Computed values

Compound & Symmetry & Functional & Width of the hyperbolic region [eV] & ⟨ε$_{2}$^inter⟩ (800–2500 nm) \\
\hline
Y2ScIn2 & Immm & r2SCAN meta-GGA & 0.00 & 25 \\
Hf2Ni2Ir & P4/mbm & r2SCAN meta-GGA & 0.00 & 38 \\
ordered Ga$_{0.375}$Al$_{0.625}$ & Cmmm & r2SCAN meta-GGA & 0.00 & 53 \\
Sr2Pt4AgSn3 & P-4m2 & r2SCAN meta-GGA & 0.00 & 31 \\
Y5GaAl4 & P4/mmm & r2SCAN meta-GGA & 0.00 & 21 \\
YMg4Zn2 & P42/mnm & r2SCAN meta-GGA & 0.00 & 57 \\
La-Mg-Zn compound La$_{3}$MgZn$_{4}$ & R$\bar{3}$m & r2SCAN meta-GGA & 0.00 & 41 \\
Ca-La-Zn compound Ca$_{2}$LaZn$_{9}$ & R$\bar{3}$m & r2SCAN meta-GGA & 0.00 & 51 \\
Y-Ru-In compound Y$_{2}$RuIn$_{8}$ & P4/mmm & r2SCAN meta-GGA & 0.00 & 40 \\
In-Ga-Sn compound In$_{3}$Ga$_{12}$Sn & P4/mmm & r2SCAN meta-GGA & 0.00 & 84 \\
Pt3Bi2Sb & Cmcm & r2SCAN meta-GGA & 0.00 & 52 \\
tin bismuth antimonide (Sn$_{4}$Bi$_{2}$Sb) & R$\bar{3}$m & r²SCAN+rVV10 & 0.00 & 120 \\